At the r2SCAN+rVV10 shifted to the HSE06 gap level, RaMg2As2 [P-3m1] shows a refractive index at 589 nm (across c) of 3.40 and a refractive index at 589 nm (along c) of 3.62.
At the r2SCAN+rVV10 level, Sc2Ni6Si [#12] shows a theoretical band gap of 0.0 eV.
According to OFR2, perovskite Ti3AlC has a formation energy of -0.7 eV/atom.
According to r²SCAN, alpha-zinc phosphide [#137] (at 15 GPa) has an electron effective mass of 0.30 m_e.
According to r²SCAN, MgZnS2 [I-42d] (at 300 K) has a lattice thermal conductivity of 15 W/(m K), an isotopically pure lattice thermal conductivity of 15 W/(m K), a lattice thermal conductivity in 100 nm grains of 6.1 W/(m K), a lattice thermal diffusivity of 8.5 mm²/s, an isochoric heat capacity of 1.74 MJ/(m³ K) and a heat capacity weighted anharmonic linewidth percent of frequency of 1.0.
According to r2SCAN + SOC, Cu2CdGeTe3S [Cm] (remark: The undoped crystal's own electrons and holes change the coefficient by 10 μV/K or more up to 10¹⁸ per cm³ at 300 K, up to 10¹⁹ at 600 K and up to 10²⁰ at 900 K, and the second set's often at heavier doping and lower temperature too. Those values, of which some even have their sign reversed, hang on the gap, and on giving electrons and holes the same relaxation time. r2SCAN usually makes a gap too narrow. HSE06 gives these bands a gap of 0.66 eV) has a undoped conductivity over relaxation time (300 K) of 0.050 ×10¹⁸ per Ω m s, a undoped conductivity over relaxation time (600 K) of 0.60 ×10¹⁸ per Ω m s and a undoped conductivity over relaxation time (900 K) of 1.9 ×10¹⁸ per Ω m s.
According to r2SCAN+U and HSE06, YFe(AsO4)2 [I-4m2] has an electronic permittivity of 3.99, an ionic permittivity of 24.4, a refractive index of 2.00, a birefringence of 0.202, a reflectance below the gap of 0.111 and an electronic polarisability of 17.2 Å³ per formula unit.
At the r2SCAN + SOC level, p-type transport in Li2CaTa2O7 [#63] (remark: The holes are so heavy that they may hop rather than move in bands, which the calculation assumes) shows a Seebeck coefficient at 300 K (doping 1e+18 per cm³) of 758 μV/K, a Seebeck coefficient at 300 K (doping 1e+19 per cm³) of 560 μV/K, a Seebeck coefficient at 300 K (doping 1e+20 per cm³) of 363 μV/K and a Seebeck coefficient at 300 K (doping 1e+21 per cm³) of 180 μV/K.
At the r2SCAN+rVV10 level, C19H15N3O2 [#2] shows an energy above hull of 212 meV/atom, a cohesive energy of 5.25 eV/atom and a density of 1.43 g/cm³.
According to r²SCAN, Co3Sn4 [R-3m] has a formation energy of 0.1 eV/atom.
At the r²SCAN level, Cu3Mo2O9 [#2] (at 300 K) shows a median speed (heat carriers) of 1.8 km/s.
According to r2SCAN with HSE06 band edges, the nitrogen self-interstitial (N(i)) in P4ON6 [#58] has a zero phonon line (hole capture at charge -1) of 3.15 eV, a relaxation energy (hole capture at charge -1) of 1.46 eV, a mean phonon energy (hole capture at charge -1) of 84 meV, a classical barrier to nonradiative capture (hole capture at charge -1) of 0.49 eV, an emission peak if radiative (hole capture at charge -1) of 1.69 eV and an emission width at 300 K (hole capture at charge -1) of 0.86 eV.